DFT results

Formula & Symmetry & Functional & Result \\
\hline
AlLa$_2$Rh & Amm2, orthorhombic & r2SCAN & states at the Fermi level 0.80 per eV per atom \\
Ga$_2$S$_5$V$_2$ & R$\bar{3}$m, rhombohedral & r2SCAN & bulk modulus 33 GPa \\
Cl$_6$IrLi$_2$ & R$\bar{3}$, rhombohedral & r2SCAN+rVV10 & elastic constant (C11) 50.3 GPa; elastic constant (C12) 15.7 GPa; elastic constant (C13) 7.0 GPa; elastic constant (C33) 28.6 GPa; elastic constant (C44) 6.9 GPa; elastic constant (C14) -0.4 GPa \\
MgScHf & P3m1 & revTPSS & volume 22.7 Å³/atom \\
Al$_2$CuIr & P6$_3$mc, hexagonal & MACE-MPA-0 (machine-learned potential) & lowest optical phonon at the zone centre (negative if imaginary) 57.23 cm⁻¹ \\
TaFe2 & Fd-3m & r2SCAN & density 12.07 g/cm³; energy above competing phases -6 meV/atom; cohesive energy 5.84 eV/atom; states at Fermi level 1.00 per eV per atom \\
Bi$_2$MgO$_4$ & C2/m, monoclinic & r2SCAN & static permittivity 27.6 \\
Cl$_8$Fe$_2$Pd & C2/m, monoclinic & r2SCAN+U+rVV10 & electron density of states mass 15 m_e; effective density of conduction states at 300 K 1.5e+21 per cm³; distance to the next conduction band of its spin 0.06 eV; hole mass 36 m_e; hole density of states mass 18 m_e; effective density of valence states at 300 K 1.9e+21 per cm³ \\